First-principles data

Crystal & Symmetry & Method & Result \\
\hline
Ba4PdAu & P4/mmm & r2SCAN meta-GGA & Pd quadrupolar coupling magnitude 13.8 MHz; highest NQR transition frequency for Pd 4.13 MHz \\
Ga$_4$Al$_2$Bi & C2/m & r2SCAN meta-GGA & Al quadrupolar coupling magnitude 7.16 MHz; highest NQR transition frequency for Al 2.11 MHz; Bi-site V$_{zz}$ -25.5 ×10²¹ V/m²; EFG asymmetry parameter η at the Bi site 0.53; Bi quadrupolar coupling magnitude 260 MHz; highest NQR transition frequency for Bi 42.3 MHz \\
Na$_2$Ga$_2$SiS$_6$ & Fdd2 & r2SCAN meta-GGA & Ga quadrupolar coupling magnitude 14.6 MHz; highest NQR transition frequency for Ga 7.98 MHz; Si-site V$_{zz}$ -0.65 ×10²¹ V/m²; EFG asymmetry parameter η at the Si site 0.08 \\
ZnVO$_3$ & P-1 & r²SCAN+U & V quadrupolar coupling magnitude 9.33 MHz; highest NQR transition frequency for V 1.98 MHz \\
BeO & P42/mnm & r2SCAN meta-GGA & O quadrupolar coupling magnitude 0.619 MHz; highest NQR transition frequency for O 0.170 MHz \\
LaTaO$_4$ & C2/c & r2SCAN meta-GGA & Ta quadrupolar coupling magnitude 1964 MHz; highest NQR transition frequency for Ta 421 MHz \\
ScZrPTe & R3m & r2SCAN meta-GGA & Zr quadrupolar coupling magnitude 2.45 MHz; highest NQR transition frequency for Zr 0.734 MHz; P-site V$_{zz}$ 0.37 ×10²¹ V/m²; EFG asymmetry parameter η at the P site 0.00; Te-site V$_{zz}$ 6.54 ×10²¹ V/m²; EFG asymmetry parameter η at the Te site 0.00 \\
Li2CrF6 & P21/c & r²SCAN+U & Cr quadrupolar coupling magnitude 41.4 MHz; highest NQR transition frequency for Cr 20.7 MHz \\